Computed values

HfZr2GeO8 in P-4m2 | MACE-MPA-0 (machine-learned potential) | cell volume: 136.3 Å³ | number of atoms in the cell: 12